First-principles data

In the lab, CuInSe2 (I-42d) shows a density of 5.65 g/cm³ (298 K) and a cohesive energy of 3.239 eV per atom (heat of atomization). r²SCAN+rVV10 gives copper indium diselenide in Pna2$_{1}$ a ρ of 5.77 g/cm³, an energy relative to competing phases of 7 meV/atom and a cohesive energy per atom of 3.58 eV per atom.
r²SCAN+rVV10 gives Rb$_{12}$Th$_{6}$Se$_{19}$ in P1 a ρ of 5.12 g/cm³, an energy relative to competing phases of 21 meV/atom and a cohesive energy per atom of 4.45 eV per atom.
r2SCAN meta-GGA predicts that Ag$_{2}$BeGeS$_{4}$ in I$\bar{4}$ has a ρ of 4.47 g/cm³, an energy relative to competing phases of -2 meV/atom and a cohesive energy per atom of 3.69 eV per atom.
r²SCAN+U predicts that Rb$_{2}$NiO$_{2}$ in I4/mmm has a ρ of 3.85 g/cm³ and an energy relative to competing phases of -57 meV/atom.
r²SCAN+rVV10 gives amorphous SiZrON (28.6 at.% Si, 5.5 at.% Zr, 61.3 at.% O and 4.6 at.% N) (remark: a learned potential made the glass) a mass density of 2.613 g/cm³, a Young's modulus of 68.739 GPa, an average coordination number of the cations of 4.176, a mean bond distance of 1.708 Å and a formation energy relative to the pure elements of -2.887 eV per atom.
r²SCAN+rVV10 predicts that amorphous silicon germanium aluminum oxide (Ge/(Si+Ge+Al) = 0.24, Al/(Si+Ge+Al) = 0.2) (remark: a learned potential made the glass) has a mass density of 2.68 g/cm³.
r²SCAN+rVV10 gives Ba$_{4}$SbN$_{4}$ in C2 a ρ of 5.13 g/cm³, an energy relative to competing phases of 143 meV/atom and a cohesive energy per atom of 4.23 eV per atom.
r2SCAN meta-GGA predicts that In$_{4}$Al$_{4}$SbAs$_{7}$ in R3m has a ρ of 4.780 g/cm³, a mean distance to the closest neighbouring atom of 2.535 Å, a cell length a of 4.200 Å, a cell parameter along the c axis of 82.79 Å and a mean bond length between the Sb site and its 4 nearest neighbours of 2.701 Å.
r²SCAN+rVV10 gives HgIn4Te7 in C2 a ρ of 6.05 g/cm³, an energy relative to competing phases of -1 meV/atom and a cohesive energy per atom of 2.78 eV per atom.
r²SCAN+rVV10 gives amorphous silicon calcium oxide (Si$_{0.76}$Ca$_{0.24}$O$_{1.76}$) (remark: a learned potential made the glass) a mass density of 2.572 g/cm³, a Young's modulus of 71.892 GPa, an average coordination number of the cations of 4.491, a mean bond distance of 1.873 Å and a formation energy relative to the pure elements of -3.072 eV per atom.
r²SCAN+rVV10 predicts that Sn2SiSe4 in P21/m has a ρ of 5.09 g/cm³.
r²SCAN+rVV10 predicts that amorphous silicon calcium oxide (Si$_{0.93}$Ca$_{0.07}$O$_{1.93}$) (remark: a learned potential made the glass) has a mass density of 2.347 g/cm³, a Young's modulus of 70.829 GPa, an average coordination number of the cations of 4.074, a mean bond distance of 1.686 Å and a formation energy relative to the pure elements of -2.997 eV per atom.